Simulation summary

Calculations on CsGdS2 [P6_3/mmc] (at 300 K) with r2SCAN+rVV10 yield a lattice thermal conductivity within one 100 nm grain (a) of 3.2 W/(m K), a lattice thermal conductivity within one 100 nm grain (b) of 3.2 W/(m K) and a lattice thermal conductivity within one 100 nm grain (c) of 1.5 W/(m K).